Calculated properties

Ge1 Mg1 N2 in R-3m, rhombohedral was studied in PBE, where its cell volume (hexagonal axes) equals 116.6 Å³ and its number of formula units Z equals 3.
Within PBEsol, H1 In1 Se4 Si1 in P2, monoclinic is found to have a cell volume of 338.7 Å³ and a number of formula units Z of 2.